Calculated properties

crystal  symmetry  method  bulk modulus by the RPA [GPa]
Ca1 Pt1 Si1  Pnma  the RPA on the bulk modulus (on r2SCAN's orbitals)  112